Calculated properties

## beta-quartz-type beryllium fluoride
PBEsol results
ΔE (vs. P3121 phase): 2.94 meV atom⁻¹

## α-cristobalite SiO2 (P41212)
non-SCC DFTB (tight binding) results
ΔE (vs. P3121 phase): 1.77 meV atom⁻¹